DFT results

Crystal & Space group & Functional & Result \\
\hline
monoclinic Co2Ni4B & #14 & DFT (r2SCAN) & volume of the conventional unit cell (Z = 8) 550.5 Å³ \\
schreibersite (Fe3P) & - & vdW-DF-cx & unit cell volume 345.6 Å³; number of atoms in the cell 32 \\
tetragonal TiPt12Zn3 & #123 & DFT (r2SCAN) & unit cell volume (16 atoms) 237.1 Å³; volume per atom 14.82 Å³ \\
hexagonal ScZn2 & #189 & DFT (r2SCAN) & unit cell volume 152.8 Å³; number of atoms in the cell 9 \\